Simulation summary

Within r2SCAN+D3(BJ), Bi2 O6 Sr1 Zr1 [R3] (external pressure of 4 GPa) is found to have a lowest optical phonon at the zone centre (negative if imaginary) of 87.84 cm⁻¹, a mean electronic relative permittivity of 5.327, a long-wavelength refractive index (mean over directions) of 2.308 and a birefringence (extraordinary less ordinary index) of -0.094. Within r2SCAN meta-GGA, Cu1 N1 Y3 [Cmcm] is found to have a quadrupole coupling size (N) of 0.420 MHz and a highest NQR line (N) of 0.366 MHz. Holes in Ga1 N1 O2 Zn2 [Cmc2<sub>1</sub>] was studied in HSE06 + SOC, where its highest power factor over relaxation time (300 K) equals 11 ×10¹⁰ W/(m K² s), its highest power factor over relaxation time (600 K) equals 33 ×10¹⁰ W/(m K² s) and its highest power factor over relaxation time (900 K) equals 50 ×10¹⁰ W/(m K² s). Within DFT (PBEsol), Heusler TiPd2Sn [Fm-3m] (remark: without LO-TO splitting) is found to have a highest zone-center phonon of 180 cm⁻¹. Within r2SCAN meta-GGA, H6 Nd1 Rh1 [R-3m] is found to have a field gradient Vzz (Rh) of -1.50 ×10²¹ V/m², a field gradient's asymmetry (Rh) of 0.00, a field gradient Vzz (H) of 1.06 ×10²¹ V/m², a field gradient's asymmetry (H) of 0.33, a quadrupole coupling size (H) of 0.073 MHz and a highest NQR line (H) of 0.061 MHz. Within r2SCAN+rVV10, As22 Ba13 Si6 Sn8 [I-42m] is found to have a field gradient Vzz (Sn) of -15.2 ×10²¹ V/m² and a field gradient's asymmetry (Sn) of 0.27. Within HSE06 hybrid DFT, the (001) surface of Zn3MoN4 [Pmn21] (ending in 3 N over Zn3Mo, from the bulk band edges) is found to have a surface electron affinity of 3.77 eV. Within r2SCAN meta-GGA, the (100) surface of PdIn14Ge6S28 [P1] is found to have a surface energy of 0.36 J/m². A Se-on-Te antisite defect in Ag2 Ga2 Se3 Te1 [C2] (optimal growth conditions for forming the defect) was studied in r2SCAN+rVV10 with HSE06 band edges, where its formation energy with Fermi level in mid gap equals -0.04 eV. A vacant Al site in Al2 In1 Sb3 [Cc] (Wyck. 4a, frac. coords. 0.0 0.25 0.5) was studied in r2SCAN+rVV10 with HSE06 band edges, where its transition level above valence band (-2/-3) equals 0.73 eV and its transition level below conduction band (-2/-3) equals 0.89 eV. As2 Ge1 Mg1 [I-42d] was studied in optB86b-vdW, where its formation energy equals -0.27 eV per atom. Cu3 La2 Pd1 [Fmmm] was studied in r2SCAN meta-GGA, where its reflectance (450 nm) equals 49 %, its reflectance (550 nm) equals 43 %, its reflectance (633 nm) equals 53 % and its reflectance (650 nm) equals 59 %. Ca13 Sr3 [Amm2] was studied in r2SCAN meta-GGA, where its elastic constant (C44) equals 14.9 GPa, its elastic constant (C55) equals 16.0 GPa and its elastic constant (C66) equals 16.2 GPa. Within optB88-vdW, H1 Hg1 I1 [P1] is found to have a hole mass (harmonic mean over directions) of 0.837 m_e. Within r2SCAN meta-GGA, a neutral vacant N site (site 8 of 8) in Al1 Ga1 In6 N8 [Pm] (supercell size: 32 atoms) is found to have a mean outward shift of the defect site's first shell of neighbours of -0.071 Å and a largest shift of a host atom of 0.096 Å. Within r2SCAN+U, Al1 Mo1 O3 [P2<sub>1</sub>/m] is found to have a highest mode slope of 5.5 cm-1/GPa, a highest mode Gruneisen parameter of 0.76, a least Gruneisen parameter of modes from 50 cm-1 of -0.21 and a bulk modulus of 115 GPa. Cl in an interstitial position in Ca1 Gd4 O7 [P-1] was studied in r2SCAN meta-GGA, where its volume that one added Cl atom takes up equals 15.8 Å³ and its change of the cell's net moment with one Cl atom added equals -1 μB. Au1 Ti1 Zn1 [P6<sub>3</sub>/mmc] was studied in r2SCAN meta-GGA, where its width of hyperbolic range equals 0.00 eV and its mean interband ε2 from 800 to 2500 nm equals 41. Within r2SCAN meta-GGA, La1 O1 Se1 [Cmce] (temp. 300 K) is found to have a cubic forces at classical thermal displacements percent of harmonic of 17, a four phonon percent of heat carrying phonons scattering of 8 and a tunnelling percent of conductivity of 8. Al incorporated on the Ge sublattice in Cd1 Cu2 Ge1 S2 Te2 [C2] (optimal growth conditions for forming the defect) was studied in r2SCAN with HSE06 band edges, where its formation energy with Fermi level in mid gap equals 0.77 eV. Ga1 N2 Sb1 Ti4 [P-6m2] was studied in r2SCAN meta-GGA, where its interband ε2 (0.5 eV) equals 68, its interband ε2 (0.75 eV) equals 38, its interband ε2 (1 eV) equals 38, its interband ε2 (1.25 eV) equals 29, its interband ε2 (1.5 eV) equals 26 and its interband ε2 (2 eV) equals 21. CaPbTeO6 [P312] was studied in r2SCAN meta-GGA, where its volume equals 14.0 Å³ per atom. Cd1 Pb1 S1 Se1 [R3m] was studied in r2SCAN meta-GGA, where its density equals 5.655 g/cm³, its mean distance to the nearest neighbour equals 2.695 Å, its lattice constant a equals 4.275 Å, its lattice constant c equals 47.95 Å and its mean distance from the Pb site to its 4 nearest neighbours equals 2.900 Å. Within r2SCAN meta-GGA, TiO<sub>2</sub>-II is found to have a band gap's slope at 300 K (by vibrations at a fixed lattice) of -0.48 meV/K, a band gap's zero point shift (by vibrations at a fixed lattice) of -492 meV and a band gap's shift at 300 K (by vibrations at a fixed lattice) of -549 meV.